LaIrSiP in P4/nmm, tetragonal
functional: DFT (PBEsol)
formation energy: -1.18 eV/atom

BiScO4 in Cmmm, orthorhombic, (100) surface plane, terminated by O over BiScO2, from the bulk band edges
functional: HSE06 hybrid DFT
surface electron affinity: 6.96 eV

B8 MgTe
functional: HSE06 with spin–orbit coupling
undoped Seebeck coefficient (a, 600 K): -705 μV/K
undoped Seebeck coefficient (a, 900 K): -433 μV/K
undoped Seebeck coefficient (c, 600 K): -256 μV/K
undoped Seebeck coefficient (c, 900 K): -280 μV/K

BaRhPdAl5 in Imm2, orthorhombic
functional: r2SCAN meta-GGA
colour CIELAB (L*): 77
colour CIELAB (a*): 4
colour CIELAB (b*): 5
colour CIELAB (C*): 6

Mg2ZnI6 in C2/m, monoclinic
functional: rVV10
volume: 34.1 Å³/atom

Ag2SnGeAs2 in P1, triclinic
functional: MACE-MPA-0 (machine-learned potential)
lowest optical phonon at the zone centre (negative if imaginary): 33.18 cm⁻¹

Ba2ScMoO6 in P42/mnm, tetragonal
functional: HSE06 hybrid DFT
sizes of the largest moments within atomic spheres (Mo): 0.50 μB

La2SnI2 in P-3m1, trigonal, freestanding sheet, 3 layers thick
functional: rVV10
cleavage energy: 0.26 J/m2

Ca2MgWO6 in P21/c, monoclinic, H_i center
functional: r2SCAN with HSE06 band edges
remark: further charges may be stable
zero phonon line (hole capture at charge 0): 3.81 eV
relaxation energy (hole capture at charge 0): 1.04 eV
mean phonon energy (hole capture at charge 0): 81 meV
lower bound on the Huang Rhys factor (hole capture at charge 0): 12.9
classical barrier to nonradiative capture (hole capture at charge 0): 1.84 eV
emission peak if radiative (hole capture at charge 0): 2.77 eV

Pb2STe in Pmc21
functional: DFT (PBEsol)
lattice constant a: 4.301 Å
lattice constant b: 7.458 Å
lattice constant c: 7.875 Å
density: 7.547 g/cm³
mean distance to the nearest neighbour: 2.861 Å

La2CoS in Cmcm, orthorhombic
functional: r2SCAN+rVV10
quadrupole coupling size (S): 1.09 MHz
highest NQR line (S): 0.551 MHz

K2SnCl4·H2O in Pnma
functional: r2SCAN meta-GGA
formation energy: -1.57 eV/atom